Simulation summary

Q: What does DFT (r2SCAN) give for Co2RhIr (P4mm)?
A: The distance to the convex hull is 66 meV atom⁻¹, the atomization energy per atom is 5.46 eV/atom, the DOS at the Fermi level is 1.10 per eV per atom, the unrenormalized Sommerfeld coefficient γ0 is 10.40 mJ/(mol K²), the volumetric mass density is 13.64 g cm⁻³ and the ΔHf (incl. SOC) is 0.042 eV/atom.